Al2VTi (space group No. 123)
functional: r²SCAN
unscreened plasma energy of free electrons: 3.49 eV
least unscreened plasma energy over polarisations: 3.28 eV
lowest plasmon: 16.39 eV
sunlight absorbed by an opaque piece: 44 %
daylight through a 10 nm film: 23 %
width of hyperbolic range: 0.00 eV

Nb0.51W0.22Ti0.2Si0.07O2.48 glass
functional: r2SCAN+rVV10
remark: a learned potential made the glass
harmonic heat capacity (500 K): 0.540 J/(g K)
harmonic heat capacity (600 K): 0.562 J/(g K)

MoHf3N6 (space group No. 146)
functional: r²SCAN
density: 9.65 g/cm³
energy above competing phases: 59 meV/atom
cohesive energy: 6.73 eV/atom

HoLiS2 (space group No. 166)
functional: r²SCAN
quadrupole coupling size (S): 0.456 MHz
highest NQR line (S): 0.228 MHz